DFT results

At the PBEsol level, monoclinic Mg2CdZnTe4 [Cm, #8] shows a unit cell volume of 512.2 Å³ and a number of formula units Z of 2.
According to PBE+D3(BJ), rhombohedral Mg2SnSiO6 [R3, #146] has a unit cell volume (hexagonal axes) of 301.8 Å³ and a number of formula units Z of 3.